When intermetallic YMgAl (space group P-62m) is calculated with DFT-r2SCAN, the energy of formation is -0.36 eV per atom. When Au4BrCl3 (space group Pmm2) is calculated with r²SCAN+D4, the energy of formation is -0.26 eV per atom. When intermetallic LuMgPt2 (space group Fm-3m) is calculated with DFT-r2SCAN, the energy of formation is -1.11 eV per atom. When Ac2Th5Si12 (space group P6/mmm) is calculated with r²SCAN+rVV10, the energy of formation is -0.60 eV per atom. We ran r²SCAN+rVV10 on Pa5SnSb3 (protactinium tin antimonide) (space group P6_3/mcm) and found that its energy of formation is -0.53 eV per atom. When intermetallic Lu4NbTl3 (space group I4/mcm) is calculated with DFT-r2SCAN, the energy of formation is -0.24 eV per atom. We ran DFT-r2SCAN on BaV2O6 (space group Fd-3m) and found that its energy of formation is -2.64 eV per atom. Experiment gives BaV2O6 (C222) a formation enthalpy of -2282 kJ/mol, or -2.6279 eV/atom (298 K). When ScInN2 (scandium indium nitride) (space group P4/mmm) is calculated with DFT-r2SCAN, the energy of formation is -1.03 eV per atom.